Formula & Symmetry & Functional & Result \\
\hline
orthorhombic Ca2MnO3Br & Cmcm & DFT (PBE) & unit cell volume 436.2 Å³; number of atoms in the cell 28 \\
SrPt2Al9 & P6/mmm & r2SCAN+rVV10 & cell volume 229.5 Å³; number of atoms in the cell 12; volume per atom 19.13 Å³ \\
tetragonal CsLa2Ti2NbO10 & P4mm & r2SCAN meta-GGA & volume of the unit cell 231.5 Å³; number of atoms in the cell 16 \\
orthorhombic TaRh2B4 & Immm & r2SCAN+D3(BJ)+SOC & cell volume 130.9 Å³; number of atoms in the cell 14 \\
nickeline (NiAs) & P63/mmc & r2SCAN+rVV10 & cell volume 55.68 Å³; number of formula units Z 2 \\
tetragonal Ba3SrZr2Sn2O12 & I4mm & r2SCAN meta-GGA & volume of the conventional unit cell (40 atoms) 573.1 Å³; volume per atom 14.33 Å³ \\
monoclinic Rb3Li(BF4)4 & Pm & r2SCAN meta-GGA & conventional cell volume 354.2 Å³; number of formula units Z 1 \\
YAlTeO6 & P312 & r2SCAN meta-GGA & cell volume V (9 atoms) 106.7 Å³ \\